First-principles data

Calculations on a Cl atom occupying an O lattice site in tetragonal zinc orthotitanate (P4_322, No. 95) (8d site (0.02, 0.26, 0.25)) with HSE06 (remark: further charges may be stable) yield a (1+/0) charge transition level above the VBM of 3.61 eV and a (1+/0) charge transition level below the CBM of 0.55 eV. Calculations on a S atom occupying a Se lattice site in trigonal AgInP2Se6 (P-31c, No. 163) with r²SCAN+rVV10 with HSE06 band edges yield a (1+/0) charge transition level above the VBM of 0.10 eV and a (1+/0) charge transition level below the CBM of 1.35 eV. With r²SCAN+rVV10 with HSE06 band edges, we obtain for an Al atom occupying a Zn lattice site in tetragonal MgZnTe2 (P-4m2, No. 115) (remark: further charges may be stable) a (1+/1-) charge transition level above the VBM of 2.36 eV and a (1+/1-) charge transition level below the CBM of 0.18 eV. With HSE06, we obtain for a P vacancy in triclinic SrSi7P10 (P1, No. 1) (at (0.55, 0.16, 0.91), Wyckoff 1a) a (1+/0) charge transition level above the VBM of 0.88 eV, a (1+/0) charge transition level below the CBM of 0.48 eV, a (0/1-) charge transition level above the VBM of 1.15 eV and a (0/1-) charge transition level below the CBM of 0.21 eV. Calculations on Ta on Hf's site in HfO2 (Pca21) with HSE06 yield a (1+/0) charge transition level above the VBM of 4.66 eV, a (1+/0) charge transition level below the CBM of 1.42 eV, a (0/1-) charge transition level above the VBM of 5.16 eV and a (0/1-) charge transition level below the CBM of 0.93 eV. With HSE06, we obtain for a Ge atom occupying a P lattice site in monoclinic KSi2P3 (C2/c, No. 15) (site (0.13, 0.19, 0.32), multiplicity 8, Wyckoff letter f) a (1+/0) charge transition level above the VBM of 0.36 eV, a (1+/0) charge transition level below the CBM of 1.33 eV, a (0/1-) charge transition level above the VBM of 0.93 eV and a (0/1-) charge transition level below the CBM of 0.75 eV. With HSE06, we obtain for a Li atom occupying a Zn lattice site in hexagonal La3ZnGaSe7 (P6_3, No. 173) a (0/1-) charge transition level above the VBM of 0.03 eV and a (0/1-) charge transition level below the CBM of 2.42 eV. With DD-RSH-CAM, we obtain for a S atom occupying a N lattice site in orthorhombic Sr2PO3N (Pnma, No. 62) a (1+/1-) charge transition level above the VBM of 4.60 eV and a (1+/1-) charge transition level below the CBM of 2.08 eV. With r²SCAN with HSE06 band edges, we obtain for an O vacancy in rhombohedral RbLuO2 (R-3m, No. 166) (remark: further charges may be stable) a (2+/1+) charge transition level above the VBM of 2.50 eV, a (2+/1+) charge transition level below the CBM of 2.52 eV, a (1+/0) charge transition level above the VBM of 3.94 eV and a (1+/0) charge transition level below the CBM of 1.08 eV. Calculations on interstitial Al in rhombohedral InAlSb2 (R3m, No. 160) with r²SCAN+rVV10 with HSE06 band edges (remark: further charges may be stable) yield a (1+/0) charge transition level above the VBM of 1.15 eV and a (1+/0) charge transition level below the CBM of 0.01 eV. With HSE06, we obtain for a F atom occupying an O lattice site in clinoenstatite (magnesium metasilicate) (site multiplicity 4, Wyckoff letter e, coordinates 0.39 0.22 0.51) a (1+/1-) charge transition level above the VBM of 4.68 eV and a (1+/1-) charge transition level below the CBM of 2.06 eV. Calculations on an O vacancy in tetragonal YZnAsO (P4/nmm, No. 129) with DD-RSH-CAM (remark: further charges may be stable) yield a (2+/1+) charge transition level above the VBM of 0.41 eV, a (2+/1+) charge transition level below the CBM of 1.45 eV, a (1+/0) charge transition level above the VBM of 1.17 eV and a (1+/0) charge transition level below the CBM of 0.69 eV. With HSE06, we obtain for a Zn atom occupying a Zr site in O-Zr glass (33.3 at.% Zr, balance O) (mean of the individual site values) (remark: this method failed its lab check; a learned potential made the glass) a (0/1-) charge transition level above the VBM of 2.10 eV, a (0/1-) charge transition level below the CBM of 3.11 eV, a (1-/2-) charge transition level above the VBM of 1.43 eV, a (1-/2-) charge transition level below the CBM of 3.78 eV, a (0/2-) charge transition level above the VBM of 1.76 eV and a (0/2-) charge transition level below the CBM of 3.45 eV. Calculations on antisite N on the Al sublattice in monoclinic Ga3AlN4 (Pm, No. 6) with r²SCAN with HSE06 band edges yield a (2+/1+) charge transition level above the VBM of 0.63 eV, a (2+/1+) charge transition level below the CBM of 3.08 eV, a (1+/0) charge transition level above the VBM of 1.98 eV, a (1+/0) charge transition level below the CBM of 1.73 eV, a (0/1-) charge transition level above the VBM of 2.15 eV and a (0/1-) charge transition level below the CBM of 1.57 eV. With r²SCAN with HSE06 band edges, we obtain for Tb on Mg's site in orthorhombic MgGeN2 (Pna21) (remark: 4f levels left out) a (1+/0) charge transition level above the VBM of 4.09 eV and a (1+/0) charge transition level below the CBM of 0.05 eV. With HSE06, we obtain for N on O's site in BaSO4 (Pnma) (site 4c at 0.41 0.25 0.89) a (0/1-) charge transition level above the VBM of 2.95 eV and a (0/1-) charge transition level below the CBM of 5.17 eV. With HSE06, we obtain for S on P's site in HgP2 (P43212) (site 8b at 0.02 0.02 0.63) a (1+/1-) charge transition level above the VBM of 1.41 eV and a (1+/1-) charge transition level below the CBM of 0.41 eV. With r2SCAN, we obtain for a H interstitial defect complexed with a H interstitial defect in gallium nitride a (2+/0) charge transition level above the VBM of 1.19 eV. Calculations on a H interstitial defect in monoclinic HfGe2O6 (C2/c, No. 15) with DD-RSH-CAM yield a (1+/1-) charge transition level above the VBM of 6.18 eV and a (1+/1-) charge transition level below the CBM of 1.96 eV. Calculations on a H interstitial defect in monoclinic Sb2AsS2 (C2/m, No. 12) with DD-RSH-CAM yield a (1+/0) charge transition level above the VBM of 0.55 eV and a (1+/0) charge transition level below the CBM of 0.00 eV. Calculations on Cl on O's site in Sr6Al7O16F (I-42d) (site 16e at 0.07 0.19 0.31) with r²SCAN with HSE06 band edges yield a (1+/0) charge transition level above the VBM of 3.90 eV, a (1+/0) charge transition level below the CBM of 1.36 eV, a (0/1-) charge transition level above the VBM of 4.17 eV and a (0/1-) charge transition level below the CBM of 1.10 eV. With DD-RSH-CAM, we obtain for a F atom occupying an O lattice site in orthorhombic HTeO3 (Pna2_1, No. 33) (at (0.05, 0.55, 0.41), Wyckoff 4a) a (1+/1-) charge transition level above the VBM of 3.59 eV and a (1+/1-) charge transition level below the CBM of 1.73 eV. With HSE06, we obtain for Mg on Ga's site in Ga3AlP4 (P-43m) a (0/1-) charge transition level above the VBM of 0.08 eV and a (0/1-) charge transition level below the CBM of 2.22 eV. Calculations on a B vacancy in rhombohedral barium zirconium borate (R-3, No. 148) with r²SCAN with HSE06 band edges yield a (2+/1+) charge transition level above the VBM of 1.03 eV, a (2+/1+) charge transition level below the CBM of 5.02 eV, a (1+/0) charge transition level above the VBM of 2.06 eV, a (1+/0) charge transition level below the CBM of 4.00 eV, a (0/1-) charge transition level above the VBM of 2.13 eV and a (0/1-) charge transition level below the CBM of 3.92 eV. With HSE06, we obtain for Si on B's site in SrB2S4 (P21/c) (site 4e at 0.47 0.58 0.57) a (1+/1-) charge transition level above the VBM of 2.47 eV and a (1+/1-) charge transition level below the CBM of 1.36 eV. With r²SCAN with HSE06 band edges, we obtain for a Si vacancy in orthorhombic Mg2GeSiN4 (Pmn2_1, No. 31) (remark: further charges may be stable) a (3-/4-) charge transition level above the VBM of 3.75 eV and a (3-/4-) charge transition level below the CBM of 0.22 eV. Calculations on a N atom occupying a S lattice site in rhombohedral Zn5Se4S (R3m, No. 160) with r²SCAN with HSE06 band edges yield a (0/1-) charge transition level above the VBM of 0.11 eV and a (0/1-) charge transition level below the CBM of 2.34 eV. Calculations on an O vacancy complexed with a C atom occupying an O lattice site in alpha-quartz silica (P3_221, No. 154) with r2SCAN (remark: the host may rearrange around C_O–v_O(+4); C_O–v_O(+4) may not be converged; C_O–v_O(+2) has rearranged away from the named sites; the host may rearrange around C_O–v_O(+2); a lower state of C_O–v_O(+2) may be missing; C_O–v_O(+2) may not be converged) yield a (4+/2+) charge transition level above the VBM of -0.52 eV. With HSE06, we obtain for antisite vanadium on the Bi sublattice in triclinic Sr2BiV3O11 (P-1, No. 2) a (2+/1+) charge transition level above the VBM of 1.06 eV, a (2+/1+) charge transition level below the CBM of 2.98 eV, a (1+/0) charge transition level above the VBM of 1.82 eV, a (1+/0) charge transition level below the CBM of 2.23 eV, a (0/1-) charge transition level above the VBM of 3.48 eV and a (0/1-) charge transition level below the CBM of 0.56 eV. With HSE06, we obtain for Li on Cd's site in CdBeSe2 (Pna21) (remark: further charges may be stable) a (0/1-) charge transition level above the VBM of 0.10 eV and a (0/1-) charge transition level below the CBM of 2.72 eV. With HSE06, we obtain for a N atom occupying a Se lattice site in rhombohedral Zn2TeSe (R3m, No. 160) a (0/1-) charge transition level above the VBM of 0.06 eV and a (0/1-) charge transition level below the CBM of 1.48 eV. With HSE06, we obtain for a Ga vacancy in tetragonal zinc gallium selenide (P-42m, No. 111) (remark: further charges may be stable) a (1+/1-) charge transition level above the VBM of 1.18 eV, a (1+/1-) charge transition level below the CBM of 1.00 eV, a (1-/2-) charge transition level above the VBM of 1.82 eV, a (1-/2-) charge transition level below the CBM of 0.35 eV, a (2-/3-) charge transition level above the VBM of 1.89 eV and a (2-/3-) charge transition level below the CBM of 0.28 eV.